According to r²SCAN, the scandium zinc gallium germanide ScZnGaGe (Pmmm) has a stiffness matrix element C<sub>44</sub> of 36.3 GPa, a stiffness matrix element C<sub>55</sub> of 23.7 GPa and a stiffness matrix element C<sub>66</sub> of 41.7 GPa.

According to r2SCAN+rVV10, the thallium lead chloride Tl<sub>3</sub>PbCl<sub>5</sub> (P4<sub>1</sub>) has a stiffness matrix element C<sub>16</sub> of 1.4 GPa.

At the r²SCAN level, CdSeO3 (Pnma) shows a stiffness matrix element C<sub>44</sub> of 52.5 GPa, a stiffness matrix element C<sub>55</sub> of 34.2 GPa and a stiffness matrix element C<sub>66</sub> of 23.3 GPa.

According to r2SCAN+U, the strontium yttrium iron oxide Sr<sub>2</sub>YFe<sub>3</sub>O<sub>8</sub> (P4/mmm) has a stiffness matrix element C<sub>11</sub> of 264 GPa, a stiffness matrix element C<sub>12</sub> of 154 GPa, a stiffness matrix element C<sub>13</sub> of 87.0 GPa, a stiffness matrix element C<sub>33</sub> of 196 GPa, a stiffness matrix element C<sub>44</sub> of 63.5 GPa and a stiffness matrix element C<sub>66</sub> of 125 GPa.

According to r²SCAN, O9 P3 Zn1 (Cc) has a stiffness matrix element C<sub>46</sub> of -5.7 GPa.

At the r2SCAN+rVV10 level, C<sub>2</sub>H<sub>8</sub>Cl<sub>5</sub>Hg<sub>2</sub>N (P2<sub>1</sub>/c) shows a stiffness matrix element C<sub>44</sub> of 6.0 GPa, a stiffness matrix element C<sub>55</sub> of 5.8 GPa, a stiffness matrix element C<sub>66</sub> of 5.3 GPa, a stiffness matrix element C<sub>15</sub> of -1.3 GPa, a stiffness matrix element C<sub>25</sub> of -0.7 GPa and a stiffness matrix element C<sub>35</sub> of 3.6 GPa.

At the r2SCAN+rVV10 level, N2 O2 Pt1 (R-3m) shows a stiffness matrix element C<sub>11</sub> of 216 GPa, a stiffness matrix element C<sub>12</sub> of 57.5 GPa, a stiffness matrix element C<sub>13</sub> of 13.1 GPa, a stiffness matrix element C<sub>33</sub> of 25.6 GPa, a stiffness matrix element C<sub>44</sub> of 1.5 GPa and a stiffness matrix element C<sub>14</sub> of 0.3 GPa.

At the r2SCAN+rVV10 level, Ba1 Cu1 Sb1 Te3 (P2<sub>1</sub>/m) shows a stiffness matrix element C<sub>46</sub> of 1.0 GPa.

According to r²SCAN, LaYRh (P21/c) has a stiffness matrix element C<sub>44</sub> of 14.0 GPa, a stiffness matrix element C<sub>55</sub> of 20.3 GPa, a stiffness matrix element C<sub>66</sub> of 14.5 GPa, a stiffness matrix element C<sub>15</sub> of 0.7 GPa, a stiffness matrix element C<sub>25</sub> of 0.0 GPa and a stiffness matrix element C<sub>35</sub> of 0.0 GPa.

According to r²SCAN, KC2O2N5 (P-1) has a stiffness matrix element C<sub>24</sub> of -8.7 GPa, a stiffness matrix element C<sub>25</sub> of 0.1 GPa, a stiffness matrix element C<sub>26</sub> of -4.6 GPa, a stiffness matrix element C<sub>34</sub> of -0.6 GPa, a stiffness matrix element C<sub>35</sub> of -7.9 GPa and a stiffness matrix element C<sub>36</sub> of 1.6 GPa.

At the r2SCAN+rVV10 level, C5H12Cl2N4OZn (P-1) shows a stiffness matrix element C<sub>44</sub> of 8.9 GPa, a stiffness matrix element C<sub>55</sub> of 4.5 GPa, a stiffness matrix element C<sub>66</sub> of 5.1 GPa, a stiffness matrix element C<sub>14</sub> of -2.3 GPa, a stiffness matrix element C<sub>15</sub> of 1.0 GPa and a stiffness matrix element C<sub>16</sub> of 0.6 GPa.

According to r²SCAN, the strontium copper phosphide SrCu<sub>3</sub>P<sub>2</sub> (C2/m) has a stiffness matrix element C<sub>11</sub> of 144 GPa, a stiffness matrix element C<sub>12</sub> of 50.6 GPa, a stiffness matrix element C<sub>22</sub> of 168 GPa and a stiffness matrix element C<sub>23</sub> of 43.2 GPa.